With r²SCAN, we obtain for Ti2TaPt in Ama2 an energy above hull of 0.0 meV/atom, a cohesive energy of 6.40 eV/atom, a states at Fermi level of 0.70 per eV per atom, an unenhanced Sommerfeld coefficient of 6.64 mJ/(mol K²), a density of 12.05 g/cm³ and a formation energy with spin-orbit coupling of -0.659 eV/atom. With r2SCAN+rVV10, we obtain for amorphous Si90La10 oxide (remark: a learned potential made the glass; the cells have voids) a vibrational entropy at 300 K of 1.83 k_B per atom and a zero-point energy of 100 meV/atom.